{"formula": "Ge2SiC", "sg": "P-4m2, no. 115", "case": "at 3 GPa", "xc": "SOGGA11", "density of states within about 0.2 eV of the Fermi level [states/eV per atom]": 0.097}